DFT results

| Compound | Space group | Case | Theory | Remark | Result |
|---|---|---|---|---|---|
| K4La3InO8 | R-3m | - | r2SCAN | - | calculated bandgap energy 2.79 eV |
| BiGa2Al(BO3)4 | C2 | - | r2SCAN | - | calculated bandgap energy 4.57 eV |
| beta1-Cu3Al | Fm-3m | - | r2SCAN | - | mean Cu on-site force constant 107 N/m; mean Al on-site force constant 127 N/m |
| CsAlBiH | P3m1 | - | r2SCAN | doubtful | hole eff. mass (directional harmonic avg.) 0.137 m₀ |
| Y2AsN | P4/mmm | at 2.5 GPa | vdW-DF3-opt2 | without LO-TO splitting | ω_max(Γ) 299 cm^-1 |
| MgFeTeO6 | P312 | - | r2SCAN+U | - | Vzz at the Te nucleus 9.04 ×10²¹ V/m²; Te-site field-gradient asymmetry parameter 0.11; Vzz at the O nucleus -11.4 ×10²¹ V/m²; O-site field-gradient asymmetry parameter 0.51; O quadrupolar coupling magnitude 7.03 MHz; frequency of the uppermost O NQR line 2.01 MHz |
| KOsOCl4 | C2/m | - | r2SCAN+rVV10 | - | CBM effective mass 8.10 m₀ |
| (110) TaWMoSi6 surface | I4mm | 9.1 Å film | r2SCAN | - | surface formation energy 2.32 J m-2 |
| SrCaAuSi3 | Fmmm | neutral Ca-site vacancy, 24-atom cell | r2SCAN | - | D(E) averaged from about 0.4 eV below to about 0.4 eV above EF 0.285 states/eV per atom |
| KSmP2S6 | P21 | - | r2SCAN | signs depend on the cell's orientation | Pockels tensor component r52 -0.13 pm/V; Pockels tensor component r63 0.02 pm/V |
| Zr3W2 | I4/mmm | +1.6% uniaxial strain along [001] | r2SCAN | - | D(E) averaged from about 0.2 eV below to about 0.2 eV above EF 1.392 states/eV per atom; E_strained − E_unstrained 1.036 meV per atom; uniaxial stress σ (positive in tension) 1.262 GPa |
| Ta3Al2Si4 | C2 | - | r2SCAN | - | Vzz at the Al nucleus -2.12 ×10²¹ V/m²; Al-site field-gradient asymmetry parameter 0.03; Al quadrupolar coupling magnitude 7.52 MHz; frequency of the uppermost Al NQR line 2.26 MHz |
| Ce2Mo2C3 | C2/m | - | r2SCAN | - | reflectivity at 450 nm 46 %; reflectivity at 550 nm 48 %; reflectivity at 633 nm 48 %; reflectivity at 650 nm 50 % |
| ordered SrLuCuSe1.5S1.5 | Cm | +3% uniaxial strain along [010], other dimensions held | HSE06 | - | calculated bandgap energy 2.17 eV |
| MoSn2S2Se4 | C2/m | - | r2SCAN+rVV10 | - | heat of formation -0.45 eV atom⁻¹ |
| NaSr3SbO6 | R-3c | - | r2SCAN | - | second-order elastic constant C11 174 GPa; second-order elastic constant C12 71.4 GPa; second-order elastic constant C13 50.9 GPa; second-order elastic constant C33 195 GPa; second-order elastic constant C44 57.3 GPa; second-order elastic constant C14 -0.3 GPa |
| BaCuSi2P3 | P21/m | n-type carriers | HSE06 with spin–orbit coupling | - | Seebeck coefficient (1e+18 cm⁻³ doping, 300 K) -416 μV/K; Seebeck coefficient (1e+19 cm⁻³ doping, 300 K) -222 μV/K; Seebeck coefficient (1e+20 cm⁻³ doping, 300 K) -68 μV/K |
| Sc2RuAu | P4/mmm | - | r2SCAN | - | real part of the dielectric function at 633 nm -2.6; ε2 at 633 nm 11 |
| LaY3Au2 | Pmc21 | - | r2SCAN | - | bare Drude plasma energy 2.35 eV; lowest principal unscreened plasma frequency 1.72 eV; lowest bulk plasmon energy 11.99 eV; Q_LSP (−ε′/ε″) at 633 nm 0.21; solar absorptance at zero transmittance 45 %; luminous transmittance of a 10 nm thick film 31 % |
| PbMgS2 | P3m1 | at 8 GPa | PBEsol | - | hole eff. mass (directional harmonic avg.) 0.495 m₀ |
| Ti3NbC2N2 | Cmmm | - | r2SCAN+SOC | - | heat of formation -1.40 eV atom⁻¹ |
| Ta2RhPt | Cmmm | - | r2SCAN | - | Vzz at the Rh nucleus 2.55 ×10²¹ V/m² |
| SrLa2O4 | Pnma | at 300 K | r2SCAN | - | median heat-carrier MFP 4.8 nm; median heat-carrier speed 2.2 km s⁻¹; median relaxation time τ of the heat carriers 2.4 ps |
| K3NaMn2Cl9 | P-3m1 | - | r2SCAN+U+rVV10 | - | net spin moment 0.60 μB/atom |